Computed values

We ran r2SCAN+rVV10 on amorphous 71SiO2–29CaO (mol%) (remark: a learned potential made the glass; this method failed its lab check; its conductivities tend to be low) and found that its thermal conductivity at 100 K from Allen-Feldman theory is 0.429 W m-1 K-1, its thermal conductivity at 150 K from Allen-Feldman theory is 0.578 W m-1 K-1, its thermal conductivity at 200 K from Allen-Feldman theory is 0.678 W m-1 K-1, its thermal conductivity at 250 K from Allen-Feldman theory is 0.748 W m-1 K-1, its thermal conductivity at 400 K from Allen-Feldman theory is 0.871 W m-1 K-1 and its thermal conductivity at 500 K from Allen-Feldman theory is 0.916 W m-1 K-1.